Q: What does r2SCAN give for sodalite-type Sr4Al6WO16 in I-43m, No. 217?
A: The band gap pressure coefficient is 21.4 meV/GPa, the calculated volume deformation potential of the band gap aV is -1.83 eV, the calculated dE_g^dir/d ln V is -1.83 eV and the bulk modulus (K) is 85.8 GPa.

Task: estimate the r2SCAN result for RbLa9Ir4O24 in I4/m, No. 87.
Answer: band gap pressure coefficient -1.3 meV/GPa, calculated volume deformation potential of the band gap aV 0.16 eV, calculated dE_g^dir/d ln V 0.04 eV, d ln M/d ln V 0.13 and bulk modulus (K) 124 GPa

Q: What does r2SCAN give for Ho6WO12 in R-3, No. 148 (remark: 4f levels left out)?
A: The band gap pressure coefficient is -13.4 meV/GPa, the calculated volume deformation potential of the band gap aV is 2.20 eV, the calculated dE_g^dir/d ln V is 2.21 eV and the bulk modulus (K) is 164 GPa.

Q: What does r2SCAN+rVV10 give for KPt2Te3 in R-3m, No. 166?
A: The band gap pressure coefficient is -117 meV/GPa, the calculated volume deformation potential of the band gap aV is 3.10 eV, the calculated dE_g^dir/d ln V is 3.10 eV and the bulk modulus (K) is 26.4 GPa.

Q: What does r2SCAN give for delta-lanthanum metaborate?
A: The band gap pressure coefficient is 42.6 meV/GPa, the calculated volume deformation potential of the band gap aV is -7.81 eV, the calculated dE_g^dir/d ln V is -7.81 eV and the bulk modulus (K) is 183 GPa.

Q: What does r2SCAN give for 8H-silicon carbide in P6_3mc, No. 186?
A: The band gap pressure coefficient is -0.9 meV/GPa, the calculated volume deformation potential of the band gap aV is 0.20 eV, the calculated dE_g^dir/d ln V is -0.04 eV and the bulk modulus (K) is 228 GPa.
When SiC (3C, F-43m) is measured, the pressure slope of the gap is -3.4 meV/GPa (reanalysed experimental data, absorption edge). When SiC (phase not stated) is measured, the bulk modulus is 220 GPa (approximate).

Q: What does r2SCAN+rVV10 give for YCuTe2 in P2/m, No. 10?
A: The band gap pressure coefficient is -79.1 meV/GPa, the calculated volume deformation potential of the band gap aV is 3.95 eV, the calculated dE_g^dir/d ln V is 2.12 eV and the bulk modulus (K) is 49.9 GPa.

Q: What does r2SCAN give for Ge3As4 in P-43m, No. 215?
A: The band gap pressure coefficient is -47.9 meV/GPa, the calculated volume deformation potential of the band gap aV is 2.66 eV, the calculated dE_g^dir/d ln V is 1.99 eV and the bulk modulus (K) is 55.5 GPa.

Q: What does r2SCAN+rVV10 give for YAgSnTe3 in P2_1/m, No. 11?
A: The band gap pressure coefficient is -75.8 meV/GPa, the calculated volume deformation potential of the band gap aV is 3.16 eV, the calculated dE_g^dir/d ln V is 2.30 eV and the bulk modulus (K) is 41.7 GPa.

Q: What does r2SCAN give for ZnMo2O7 in P2_1, No. 4?
A: The band gap pressure coefficient is -123 meV/GPa, the calculated volume deformation potential of the band gap aV is 1.62 eV, the calculated dE_g^dir/d ln V is 1.43 eV and the bulk modulus (K) is 13.1 GPa.

Task: estimate the r2SCAN result for K3PdH5 in P4/mbm, No. 127.
Answer: band gap pressure coefficient -42.9 meV/GPa, calculated volume deformation potential of the band gap aV 0.80 eV, calculated dE_g^dir/d ln V 0.80 eV and bulk modulus (K) 18.6 GPa

Q: What does r2SCAN give for Rh2(SO4)3 in R-3?
A: The band gap pressure coefficient is 32.8 meV/GPa, the calculated volume deformation potential of the band gap aV is -2.44 eV, the calculated dE_g^dir/d ln V is -2.50 eV and the bulk modulus (K) is 74.3 GPa.